YbH2 (P63/mmc) by r2SCAN meta-GGA => mean Bader charge (Yb) 1.42 e, mean Bader charge (H) -0.71 e
Ba5AuBi2O (P4/mmm) by r2SCAN+rVV10 => mean Bader charge (Ba) 1.29 e, mean Bader charge (Au) -1.30 e, mean Bader charge (Bi) -1.84 e, mean Bader charge (O) -1.48 e
HgInAlTe2Se2 (P1) by r2SCAN+rVV10 => mean Bader charge (Hg) 0.28 e, mean Bader charge (In) 0.97 e, mean Bader charge (Al) 2.10 e, mean Bader charge (Te) -0.70 e, mean Bader charge (Se) -0.97 e
Ir2InB2 (#139) by r2SCAN meta-GGA => mean Bader charge (Ir) -0.70 e, mean Bader charge (In) 0.55 e, mean Bader charge (B) 0.43 e